DFT results

formula & symmetry & theory & remark & B/G & compressional wave velocity [km/s] & speed of sound (transverse waves) [km/s] & mean sound speed [km/s] & Debye temperature (Θ$_D$) [K] & minimal lattice thermal conductivity (k$_{min}$) [W/m·K] \\
\hline
ZnCoTe3O8 & C2 & r2SCAN+U & - & 2.08 & 3.92 & 2.12 & 2.37 & 288 & 0.76 \\
monoclinic Mn$_5$C$_2$ & C2/c, #15 & r2SCAN & metallic, and in good metals electrons carry most of the heat & 1.74 & 5.98 & 3.41 & 3.79 & 518 & 1.5 \\
monoclinic Na$_3$OsO$_4$(OH)$_2$ & P2$_1$/m, #11 & r2SCAN & - & 2.24 & 3.98 & 2.11 & 2.35 & 311 & 0.90 \\
monoclinic trivanadium heptoxide & C2/c, #15 & r2SCAN+U & - & 1.66 & 6.45 & 3.73 & 4.14 & 534 & 1.5 \\